Calculated properties

Task: estimate the r2SCAN meta-GGA result for SrRh2P4 (space group I4/mmm).
Answer: real part of the dielectric constant at a wavelength of 633 nm 4.1 and optical dielectric constant (imaginary part, 633 nm) 11